Simulation summary

Crystal; Symmetry; Theory; Remark; Result
B-Nb2O5; -; DFT (r2SCAN); -; total magnetic moment per formula unit 0.00 μB
Sr8Zr3TiGe4O24; No. 221; PBE0; -; magnetic moment per formula unit 0.00 μB
Mg3Ga8Al2Sn3P16; No. 112; DFT (r2SCAN); -; net magnetic moment per formula unit 0.00 μB
Bi2FeAlO6; No. 146; revTPSS; other calculations of this phase find no net moment; net moment per formula unit 5.0 μB
Li4NbNi3O8; No. 166; PBE+U; -; net moment per formula unit 5.01 μB
NdTeF; No. 67; DFT (PBEsol); -; total spin moment per formula unit 0.00 μB
Rb2LiDyBr6; No. 123; DFT (r2SCAN); another spin order may be lower; total spin moment 5.0 μB/formula unit
CoSnO3; No. 148; revTPSS; other calculations of this phase find no net moment; net magnetic moment 3.00 μB per formula unit
SmPdGa3; No. 107; DFT (PBE); 4f moments left out; net moment 0.00 μB/formula unit
AlSiCN; No. 156; r2SCAN+rVV10; -; net magnetic moment 0.00 μB per formula unit
ScIr2Ga; Fm-3m; DFT (PBE); -; total magnetic moment 0.00 μB/formula unit
Li2CuSb; No. 216; DFT (r2SCAN); -; net moment 0.00 μB per formula unit